Q: What does r2SCAN meta-GGA give for the LiMo2O8Sb (001) surface in C2/c, #15 (top layer a half layer of LiO2, then O, from the bulk band edges)?
A: The surface EA is 5.44 eV.

Task: estimate the r2SCAN meta-GGA result for CGe3Ti5 in P6_3/mcm, #193.
Answer: interband part of Im ε(ω) at a photon energy of 3 eV 16 and interband part of Im ε(ω) at a photon energy of 5 eV 13

Task: estimate the r2SCAN meta-GGA result for AlSiP3 in Pnma.
Answer: C44 68.2 GPa, C55 71.4 GPa and C66 61.0 GPa

Task: estimate the r2SCAN+rVV10 result for LaNdSe3 in Pnma, #62.
Answer: E_form -2.30 eV per atom

Q: What does Boltzmann equation in PET-OMat, on a structure that the potential relaxed and DFT didn't give for Ni4O8Sr in R-3m, #166 (temperature: 300) (remark: without scattering by spins)?
A: The κ_L along b at 300 K (BTE, MLIP) is 7.30 W/m·K and the c-axis phonon thermal conductivity κ_ph at T = 300 K (Boltzmann transport equation, MLFF) is 3.82 W/m·K.

Task: estimate the r2SCAN meta-GGA result for Ba(O2)3 in C2/c (remark: has imaginary modes; may be too low, without LO-TO splitting).
Answer: maximum phonon wavenumber 1409 cm^-1

Task: estimate the r2SCAN meta-GGA result for LaN3Os in P2_1/c, #14.
Answer: energy above hull (E_hull) 198 meV/atom, cohesion energy 5.79 eV per atom, density 7.38 g cm⁻³ and SOC-corrected formation energy -0.509 eV per atom

Task: estimate the r2SCAN meta-GGA result for B3Ir2Mg4 in C2/m, #12.
Answer: mean imaginary part of the interband dielectric function from 800 to 2500 nm 17